{"formula": "FeNi2GaN", "sg": "P4/mmm", "xc": "DFT (r2SCAN)", "unit cell volume (Z = 1) [Å³]": 53.35}
{"formula": "MnTe2", "sg": "Fd-3m", "xc": "DFT (LDA)", "cell volume V [Å³]": 1151, "number of formula units Z": 16, "volume per atom [Å³]": 23.98}
{"formula": "Mn4Rh5As", "sg": "P4/m", "xc": "DFT (r2SCAN)", "unit cell volume (Z = 1) [Å³]": 140.5}
{"formula": "Cu2AlS3", "sg": "Cm", "xc": "hybrid DFT (HSE06)", "unit cell volume (Z = 2) [Å³]": 221.0}
{"formula": "Li2Al4Te7", "sg": "C2", "xc": "DFT (r2SCAN)", "conventional cell volume (Z = 2) [Å³]": 809.9}
{"formula": "Pd2InAl", "sg": "P4/mmm", "xc": "DFT-PBEsol", "unit cell volume [Å³]": 62.45, "number of atoms in the cell": 4}
{"formula": "Li2PBiO6", "sg": "R3", "xc": "DFT-PBEsol", "unit-cell volume (hexagonal axes) [Å³]": 307.4, "number of atoms in the cell": 30, "volume per atom [Å³]": 10.25}
{"formula": "Ca6MgZn5", "sg": "Cmmm", "xc": "DFT (r2SCAN)", "unit cell volume (24 atoms) [Å³]": 610.3}
{"formula": "K2RuO4", "sg": "Pnma", "xc": "DFT (r2SCAN)", "volume of the unit cell (Z = 4) [Å³]": 501.5, "volume per atom [Å³]": 17.91}
{"formula": "Hf4ZrS6Se4", "sg": "P3m1", "xc": "r2SCAN+D3(BJ)", "volume of the unit cell (15 atoms) [Å³]": 351.3}
{"formula": "CaTiO2S", "sg": "P4/mmm", "xc": "DFT-PBEsol", "unit-cell volume (Z = 1) [Å³]": 72.50}
{"formula": "YTiO3F", "sg": "C2/m", "xc": "DFT (r2SCAN)", "cell volume V [Å³]": 325.2, "number of formula units Z": 4}
{"formula": "Yb8Si11", "sg": "Imm2", "xc": "DFT (r2SCAN)", "unit-cell volume [Å³]": 776.0, "number of atoms in the cell": 38, "volume per atom [Å³]": 20.42}
{"formula": "CsInZnSe2", "sg": "Cmme", "xc": "r2SCAN+SOC", "conventional cell volume (20 atoms) [Å³]": 679.5, "volume per atom [Å³]": 33.98}
{"formula": "Pb3WO6", "sg": "Fm-3m", "xc": "DFT (LDA)", "conventional cell volume (40 atoms) [Å³]": 611.5}
{"formula": "Ti3As", "sg": "Pm-3n", "xc": "DFT (r2SCAN)", "unit cell volume [Å³]": 127.3, "number of atoms in the cell": 8}
{"formula": "hexagonal close-packed Al", "xc": "PET-OMAD-S (machine-learned potential)", "conventional cell volume (2 atoms) [Å³]": 32.57}
{"formula": "ScZnGaO4", "sg": "R3m", "xc": "MACE-MPA-0 (machine-learned potential)", "cell volume (hexagonal axes) [Å³]": 245.9, "number of formula units Z": 3}
{"formula": "TiGe2", "sg": "Immm", "xc": "DFT (r2SCAN)", "unit cell volume (Z = 2) [Å³]": 95.88}
{"formula": "NaLi2CuF6", "sg": "R3", "xc": "DFT (r2SCAN)", "volume of the conventional unit cell (hexagonal axes, Z = 3) [Å³]": 316.5}
{"formula": "InGaAl2N4", "sg": "Pmn21", "xc": "r2SCAN+rVV10", "cell volume [Å³]": 187.5, "number of formula units Z": 2}
{"formula": "KLi8CuCo5Si5O20", "sg": "Cc", "xc": "r2SCAN+U", "unit-cell volume (Z = 4) [Å³]": 1758}
{"formula": "CaAl2As2", "sg": "P63/mmc", "xc": "optPBE-vdW", "cell volume V (10 atoms) [Å³]": 238.8}
{"formula": "Pb3Sn2S4Se", "sg": "R3m", "xc": "PET-MAD-S 1.6 (machine-learned potential)", "unit cell volume (hexagonal axes) [Å³]": 795.6, "number of formula units Z": 3}
{"formula": "Ba2TaRuO6", "sg": "P4/mmm", "xc": "rSCAN", "cell volume [Å³]": 134.2, "number of atoms in the cell": 10}
{"formula": "Cd2AlTaO6", "sg": "P21/c", "xc": "DFT (r2SCAN)", "volume of the unit cell (20 atoms) [Å³]": 217.6}
{"formula": "face-centered cubic Co", "xc": "DFT-PBE", "volume of the unit cell [Å³]": 43.58, "number of atoms in the cell": 4}
{"formula": "Ti3PO2", "sg": "P-3m1", "xc": "hybrid DFT (HSE06)", "cell volume [Å³]": 67.59, "number of atoms in the cell": 6}
{"formula": "PtTi2Te4", "sg": "P2/m", "xc": "r2SCAN+rVV10", "volume of the conventional unit cell (Z = 4) [Å³]": 737.2}
{"formula": "CaMnO(SeO3)", "sg": "C2", "xc": "r2SCAN+U", "conventional cell volume [Å³]": 1660, "number of atoms in the cell": 112, "volume per atom [Å³]": 14.82}
{"formula": "Co3Pt", "sg": "P-6m2", "xc": "SevenNet-0 (machine-learned potential)", "volume of the unit cell [Å³]": 49.76, "number of atoms in the cell": 4}
{"formula": "Y5Cu2Bi", "sg": "I4/mcm", "xc": "DFT (r2SCAN)", "unit-cell volume [Å³]": 827.8, "number of formula units Z": 4, "volume per atom [Å³]": 25.87}